First-principles data

At the r²SCAN level, the (20-1) surface of TaNb4Se2S2 in C2/m (ending in NbS over Se) shows a mean tensile surface stress (τ_11 + τ_22)/2 of -1.1 N/m.
At the r²SCAN level, the (111) facet of Mg3MnNi2 in Fd-3m (outermost layer a half layer of Mn, subsurface 3 Mg) shows a mean tensile surface stress (τ_11 + τ_22)/2 of 0.8 N/m.
According to r²SCAN, the (101) surface of LaPt2Ge2 in P4/nmm (ending in half a plane of La over PtGe) has a mean tensile surface stress (τ_11 + τ_22)/2 of 1.1 N/m.
At the r2SCAN+rVV10 level, the (20-1) facet of PdS3Si in C2/m (outermost layer S, subsurface Pd) shows a mean tensile surface stress (τ_11 + τ_22)/2 of 0.0 N/m.
At the r2SCAN+rVV10 level, the (010) facet of BiCuO2 in P21/m (outermost layer BiCuO2, subsurface BiCuO2) shows a mean tensile surface stress (τ_11 + τ_22)/2 of 0.0 N/m.
According to r2SCAN+rVV10, the (10-11) facet of ordered Sn0.5Ge0.5Te in R-3m (outermost layer a half layer of Sn, subsurface Te) has a mean tensile surface stress (τ_11 + τ_22)/2 of -0.2 N/m.
According to r²SCAN, the (10-10) facet of Cl3EuO12 in P63/m (outermost layer a half layer of O, subsurface a half layer of O and Cl) has a mean tensile surface stress (τ_11 + τ_22)/2 of 0.4 N/m.
At the r²SCAN level, the (11-20) surface of Cu3O2 in R-3m (ending in half a plane of Cu over CuO2) shows a mean tensile surface stress (τ_11 + τ_22)/2 of -1.0 N/m.
At the r²SCAN level, the (010) facet of CaO8V4 in Cm (outermost layer CaO8V4, subsurface CaO8V4) shows a mean tensile surface stress (τ_11 + τ_22)/2 of -0.3 N/m.
At the r²SCAN level, the (112) facet of AsLaNNi2 in Cmcm (outermost layer Ni, subsurface As) shows a mean tensile surface stress (τ_11 + τ_22)/2 of 0.9 N/m.
At the r²SCAN level, the (100) surface of Y5Al in P4/mmm (ending in half a plane of Y2Al over 3 Y) shows a mean tensile surface stress (τ_11 + τ_22)/2 of 0.7 N/m.
At the r²SCAN level, the (10-10) facet of CeGa2 in P6/mmm (outermost layer a half layer of Ce, subsurface Ga) shows a mean tensile surface stress (τ_11 + τ_22)/2 of 0.0 N/m.
At the r²SCAN level, the (101) facet of FeB-type NiY in Pnma (outermost layer Y, subsurface Y and Ni) shows a mean tensile surface stress (τ_11 + τ_22)/2 of 1.7 N/m.
According to r²SCAN, the (100) facet of La3Mn4Sn4 in Immm (outermost layer La3Mn4Sn4, subsurface La3Mn4Sn4) has a mean tensile surface stress (τ_11 + τ_22)/2 of 0.9 N/m.
According to r²SCAN, the (112) facet of GaMg4Sr in Cmcm (outermost layer Mg, subsurface Ga) has a mean tensile surface stress (τ_11 + τ_22)/2 of 0.3 N/m.
According to r²SCAN, the (001) facet of Au2CuF8 in P21/c (outermost layer a half layer of Au2F6, subsurface F) has a mean tensile surface stress (τ_11 + τ_22)/2 of 0.0 N/m.